Calculations on TiAuB [Cmcm] with DFT-r2SCAN yield an energy above hull (E_hull) of 84 meV atom⁻¹, a cohesive energy of 5.48 eV/atom, a total density of states (TDOS) at EF of 0.36 per eV per atom, a bare linear specific-heat coefficient γb of 2.55 mJ/(mol K²), a ρ of 11.23 g/cm³ and a DFT+SOC formation energy of -0.736 eV/atom. Calculations on tetragonal mercury indium selenide (HgIn2Se4) [I-4] with PET-OMAD-S (machine-learned potential) yield a coefficient of linear expansion at room temperature averaged over the three principal axes of 8.633 ×10⁻⁶ K⁻¹, a Grüneisen coefficient at a temperature of 300 K of 0.517, a Cp at room temperature of 169.05 J/(mol K) and an absolute entropy at 298.15 K of 305.55 J/(mol K).